Calculated properties

At the r2SCAN level, Al₅CoGd (P4/mmm) shows a gadolinium 5d density of states at the Fermi energy per eV per gadolinium atom of 0.36, a gadolinium 4f density of states at the Fermi energy per eV per gadolinium atom of 0.031, a cobalt 3d density of states at the Fermi energy per eV per cobalt atom of 0.43 and an aluminum 3p density of states at the Fermi energy per eV per aluminum atom of 0.15.
According to r2SCAN, InNi₂Mg (P6₃/mmc) has a ρλ figure of merit along the worst transport axis of 10.9 ×10⁻¹⁶ Ω m².